Computed values

| Formula | Space group | Method | ν of the most intense IR absorption [1/cm] | IIR of the most intense line [km/mol per formula unit] | Volume-normalised total infrared band strength [km/mol per Å³] | Fraction of the total IR intensity in the strongest line [%] | Maximum phonon frequency ω_max at the Gamma point (no NAC) [1/cm] |
|---|---|---|---|---|---|---|---|
| triclinic Ag2CrF8 | P-1, #2 | r2SCAN | 529 | 1586 | 23.33 | 43 | 702 |